Calculated properties

| crystal | symmetry | case | method | third- to second-order force ratio F3/F2 in percent at classical thermal displacements | four-phonon percentage of the total scattering rate of heat-carrying phonons | percentage contribution of tunneling to thermal conductivity |
|---|---|---|---|---|---|---|
| Nb3Si2 | P4/mbm | at T = 600 K | r²SCAN | 16 | 8 | 2 |
| ZnTbCsSe3 | Cmcm | at T = 600 K | r2SCAN+rVV10 | 29 | 22 | 15 |
| strontium gallium tantalate (Sr2GaTaO6) | C2/m | at T = 300 K | r²SCAN | 13 | 16 | 12 |
| AgYBaTe2S | Cmcm | at T = 300 K | r2SCAN+rVV10 | 21 | 8 | 6 |